{"formula": "Sc5Ga2As", "sg": "Amm2", "xc": "DFT (r2SCAN)", "remark": "metallic, and in good metals electrons carry most of the heat", "Pugh's ratio B/G": 1.30, "P-wave velocity V_P [km s⁻¹]": 6.15, "shear-wave speed c_s [km s⁻¹]": 3.78, "average acoustic velocity [km s⁻¹]": 4.18, "T_Debye [K]": 455, "lower limit of lattice thermal conductivity [W/(m·K)]": 1.0}
{"formula": "Sc3Au2Ga", "sg": "P4/mmm", "xc": "DFT (r2SCAN)", "remark": "metallic, and in good metals electrons carry most of the heat", "Pugh's ratio B/G": 2.53, "P-wave velocity V_P [km s⁻¹]": 4.28, "shear-wave speed c_s [km s⁻¹]": 2.18, "average acoustic velocity [km s⁻¹]": 2.44, "T_Debye [K]": 271, "lower limit of lattice thermal conductivity [W/(m·K)]": 0.67}
{"formula": "TaW", "sg": "C2/m", "xc": "DFT (r2SCAN)", "remark": "metallic, and in good metals electrons carry most of the heat", "Pugh's ratio B/G": 2.83, "P-wave velocity V_P [km s⁻¹]": 4.56, "shear-wave speed c_s [km s⁻¹]": 2.24, "average acoustic velocity [km s⁻¹]": 2.51, "T_Debye [K]": 292, "lower limit of lattice thermal conductivity [W/(m·K)]": 0.77}
{"formula": "Cs2B12H12", "sg": "Fm-3", "xc": "DFT (r2SCAN)", "Pugh's ratio B/G": 2.11, "P-wave velocity V_P [km s⁻¹]": 3.03, "shear-wave speed c_s [km s⁻¹]": 1.63, "average acoustic velocity [km s⁻¹]": 1.82, "T_Debye [K]": 226, "lower limit of lattice thermal conductivity [W/(m·K)]": 0.61}
{"formula": "KBrF4", "sg": "I4/mcm", "xc": "DFT (r2SCAN)", "Pugh's ratio B/G": 2.80, "P-wave velocity V_P [km s⁻¹]": 3.43, "shear-wave speed c_s [km s⁻¹]": 1.69, "average acoustic velocity [km s⁻¹]": 1.89, "T_Debye [K]": 217, "lower limit of lattice thermal conductivity [W/(m·K)]": 0.56}
{"formula": "ScMgIn2", "sg": "P4/mmm", "xc": "DFT (r2SCAN)", "remark": "metallic, and in good metals electrons carry most of the heat", "Pugh's ratio B/G": 1.40, "P-wave velocity V_P [km s⁻¹]": 4.71, "shear-wave speed c_s [km s⁻¹]": 2.85, "average acoustic velocity [km s⁻¹]": 3.15, "T_Debye [K]": 336, "lower limit of lattice thermal conductivity [W/(m·K)]": 0.74}
{"formula": "Cs2AgYCl6", "sg": "Fm-3m", "xc": "r2SCAN+rVV10", "Pugh's ratio B/G": 2.65, "P-wave velocity V_P [km s⁻¹]": 3.56, "shear-wave speed c_s [km s⁻¹]": 1.78, "average acoustic velocity [km s⁻¹]": 2.00, "T_Debye [K]": 192, "lower limit of lattice thermal conductivity [W/(m·K)]": 0.41}
{"formula": "Sc5SiS5", "sg": "C2/m", "xc": "DFT (r2SCAN)", "remark": "metallic, and in good metals electrons carry most of the heat", "Pugh's ratio B/G": 1.43, "P-wave velocity V_P [km s⁻¹]": 7.15, "shear-wave speed c_s [km s⁻¹]": 4.30, "average acoustic velocity [km s⁻¹]": 4.75, "T_Debye [K]": 523, "lower limit of lattice thermal conductivity [W/(m·K)]": 1.2}